AgBiOCl2 [Cmcm]
functional: PET-MAD-S 1.6+D3(BJ) (machine-learned potential)
conventional cell volume: 417.3 Å³
number of atoms in the cell: 20